Computed values

V2AuN (R-3m)
functional: r2SCAN
mean Bader charge (V): 1.34 e
mean Bader charge (Au): -0.91 e
mean Bader charge (N): -1.77 e

In0.5625Al0.1875Ga0.25As/GaSb0.5As0.5 heterojunction on a (001) InP substrate
functional: HSE06 with spin–orbit coupling
electron barrier from the first layer into the second: 0.320 eV
hole barrier from the first layer into the second: -0.461 eV
calculated first layer's gap: 0.882 eV
calculated second layer's gap: 0.741 eV

Cd8NbTi (P4/m), at the lattice parameters of TiNbAu8
functional: PBEsol
mean distance to the nearest neighbour: 2.837 Å
mean distance from the Cd site to its 12 nearest neighbours: 2.871 Å

Ag2AlSbSe4 (P1)
functional: r2SCAN+rVV10
electrons per atom (filled shells, Ag 4d): 9.8
band centre from the valence band top (filled shells, Ag 4d): -3.50 eV
electrons per atom (filled shells, Al 3p): 1.7
electrons per atom (filled shells, Sb 5s): 1.9
band centre from the valence band top (filled shells, Sb 5s): -8.71 eV
electrons per atom (filled shells, Sb 5p): 2.5

AlCuHg2S3Se (Cm)
functional: LDA
remark: doubtful: it includes the strain energy of another functional's geometry
energy of formation: -0.54 eV/atom

OSn (P6_3mc)
functional: rVV10
lowest optical phonon at the zone centre (negative if imaginary): 28.66 cm⁻¹

AsCd2Sb (Pca2_1), temperature: 600, bands: hse06, carriers: holes, doping: 19
functional: AMSET without the carriers' screening of phonons (r2SCAN's bands fitted to HSE06's, with spin-orbit coupling)
mobility of holes at 600 K by AMSET: 98 cm²/(V s)
mobility of holes at 600 K by AMSET along the second-best axis: 62 cm²/(V s)
share of polar phonons in the pure crystal's scattering of holes at 600 K: 98 %
rate at which polar phonons scatter holes in the pure crystal at 600 K: 55.8 per ps
mobility with 10¹⁹ holes per cm³ at 600 K by AMSET: 85 cm²/(V s)
conductivity with 10¹⁹ holes per cm³ at 600 K by AMSET: 138 S/cm

RuSiY2 (P2_1/m)
functional: r2SCAN
width of hyperbolic range: 0.00 eV
mean interband ε2 from 800 to 2500 nm: 43

C4SiTiW2 (P3m1), ε_biax = -1% in the (0001) plane
functional: HSE06
lowest optical phonon at the zone centre (negative if imaginary): 60.12 cm⁻¹

amorphous Ta95Ge5 oxide
functional: r2SCAN+rVV10
remark: a learned potential made the glass; this method failed its lab check; its conductivities tend to be low
Allen-Feldman thermal conductivity (600 K): 0.760 W/(m K)

C10H18AgN3O6 (P-1)
functional: r2SCAN+rVV10
mean Bader charge (Ag): 0.57 e
mean Bader charge (C): 0.27 e
mean Bader charge (O): -1.01 e
mean Bader charge (N): -0.65 e
mean Bader charge (H): 0.27 e

Ag (110) [Fm-3m]/CdS (110) [F-43m] interface
functional: r2SCAN+rVV10 with HSE06 band edges
remark: this method failed a lab check: a barrier's change between two metals on one substrate
electron barrier: 0.550 eV
hole barrier: 1.56 eV
lab value: Ag on CdS: Schottky barrier for electrons = 0.56 eV (300 K, n-type; average where reported values spread)